Simulation summary

compound	symmetry	case	theory	calculated band gap [eV]	lab value
Ag2S	Cmcm, orthorhombic	-	PBE+D3(BJ)	0.9	Ag2S (P21/c): band gap 1.14 eV
Hf3CN2	P-3m1, trigonal	-	r²SCAN	0.0	-
Na2LiSb	P63/mmc, hexagonal	-	DD-r2SCANH with spin-orbit coupling	1.6	-
CaMg2Bi2	P-3m1, trigonal	at p = 4 GPa	GW (G0W0 from PBEsol)	1.1	-
rock-salt MgS	-	-1.5% [110] uniaxial strain	HSE06@PBE	3.8	-
SrMgSiS4	I-4	-	HSEsol	3.8	-
BiI3	P63/mcm, hexagonal	-	HSE06	3.3	BiI3 (R-3): band gap 1.67 eV
YP2O6F	Cmcm	-	r²SCAN	6.1	-
RbIr2P2	I4/mmm, tetragonal	-	r²SCAN	0.0	-
CaMg2FeH8	P-3m1, trigonal	start: r²SCAN	GW (G0W0 from r2SCAN)	3.5	-
Ti2CoCu	P21/m, monoclinic	(010) surface, t_film = 6.0 Å	LDA	0.0	-
rock-salt BN	-	-	HSE06	2.3	BN (hexagonal, P63/mmc): band gap 6.4 eV (approximate)
CsCuO2	Immm, orthorhombic	-	HSE06	2.9	-
Hf4N3	I4/mmm, tetragonal	(100) surface, t_film = 6.7 Å	PBEsol	0.0	-
TiCd	P4/nmm, tetragonal	ε_biax = +1% in the (001) plane	rev-vdW-DF2	0.0	-
Li3PO2S2	P21	-	HSE06	4.7	-
ZnThSnBr8	P222	-	optB86b-vdW	2.4	-
BaMg2Sb2	P-3m1	+0.8% biaxial strain in the (0001) plane	HSE06@PBE	1.3	-
LiAlTe2	I-42d, tetragonal	-	HSE06@PBE	3.0	-
zinc-blende GaP	F-43m	-	GW (G0W0 from PBEsol)	2.0	band gap 2.24 eV (p-type)
CaTa2O6	Pnma	start: r²SCAN	GW (G0W0 from r2SCAN)	5.6	CaTa2O6 (phase not stated): band gap 4.0 eV
Gd(OH)2Cl	P21/m, monoclinic	-	PBE	3.0	-
orthorhombic FeSe2	-	-	GW (G0W0 from PBE)	0.7	band gap 0.9 eV
KSn3SbTe5	R3m	-	r2SCAN+rVV10	0.2	-